Q: What does r2SCAN give for MgBe4O5 [I-4]?
A: The net magnetic moment μ is 0.0 Bohr magnetons per atom.

Q: What does HSE06 give for O3-potassium chromium disulfide?
A: The computed Eg^dir is 2.90 eV.

Q: What does r2SCAN give for Ca5Ir2Ge [#140]?
A: The net magnetic moment μ is 0.0 Bohr magnetons per atom.

Q: What does RPBE give for TaWSi4 [#123]?
A: The formation energy from the elements is -0.3 eV/atom.

Q: What does HSE (33% exact exchange) defect energies in mass action give for GaAs grown in a hydrogen ambient (10^−1 bar, 900 °C, anion share 0.5) with Zn at a doping level of 10^19.65 cm⁻³ and given a post-growth anneal at 400 °C?
A: The log10 of the free hole concentration p in cm⁻³ is 19.65, the compensating charge density (log10 of the value in cm⁻³) is 16.05, the log10 of the solid solubility limit in atoms/cm³ is 20.09 and the supersaturation Δμ is -0.221 eV.

Task: estimate the HSE06 result for rubidium indium diselenide (RbInSe2) [#122].
Answer: computed Eg^dir 2.18 eV

Task: estimate the r2SCAN result for NiAs-type manganese(II) selenide [#194] (+1% uniaxial strain along [1-100]).
Answer: largest atomic spin magnetic moment 4.324 Bohr magnetons, E(ε) − E(0) 0.544 meV/atom and σ (uniaxial, tension positive) 0.890 GPa

Q: What does r2SCAN give for NaCoIn5 [#123]?
A: The crystallographic density Dx is 7.01 g/cm3, the ΔE vs. competing phases is 57 meV/atom, the E_coh per atom is 2.60 eV/atom and the electronic density of states at the Fermi level N(EF) is 0.36 per eV per atom.

Q: What does r2SCAN+U, with Eu²⁺ and U = 5 eV give for Eu2HfO4 [#14]?
A: The position of the lowest unoccupied 4f level (r2SCAN+U) is 12.9 eV and the uppermost filled 4f level position calculated with r2SCAN + Hubbard U is 2.3 eV.

Task: estimate the rSCAN result for B2PSb [#115] (at 2 GPa).
Answer: V/N 14 Å³ per atom

Task: estimate the r2SCAN+rVV10 result for Hf2NH2 [#164].
Answer: crystallographic density Dx 12.81 g/cm3, ΔE vs. competing phases 18 meV/atom, E_coh per atom 5.69 eV/atom and electronic density of states at the Fermi level N(EF) 0.28 per eV per atom

Task: estimate the PBE result for MgZnSi2O6 [#15].
Answer: crystallographic density Dx 3.53 g/cm3, ΔE vs. competing phases 17 meV/atom and E_coh per atom 5.56 eV/atom